Calculated properties

| compound | symmetry | system | functional | surface ionization energy [eV] |
|---|---|---|---|---|
| monoclinic Sc4BBr3Cl2(0 1 0) slab | C2/m | film thickness 7.2 Å | HSE06 | 2.77 |